Within r²SCAN+rVV10, PSe [C2/m] is found to have a constant-volume heat capacity at 50 K of 17.0 J/(mol K), a constant-volume heat capacity at 100 K of 27.6 J/(mol K), a constant-volume heat capacity at 200 K of 39.6 J/(mol K), a constant-volume heat capacity at 298 K of 44.4 J/(mol K), a constant-volume heat capacity at 600 K of 48.4 J/(mol K) and a constant-volume heat capacity at 1000 K of 49.4 J/(mol K).